DFT results

Q: What does r2SCAN give for Si→C substitution at the TiSi(001)/Si(111) junction interface (1.95×10¹⁴ atoms/cm²) (remark: another sort of site lies lower; a lone dopant may differ; an idealized interface; this method failed its lab check)?
A: The dopant-induced shift of the electron Schottky barrier is -0.02 eV.